First-principles data

HSE06 hybrid DFT predicts that a defect pair of W-site Re and H in an interstitial position in 2H-WS₂ has a metastable charge-state transition level (2+/1+) under the CBM of 1.24 eV and a metastable charge-state transition level (1+/0) under the CBM of 1.30 eV.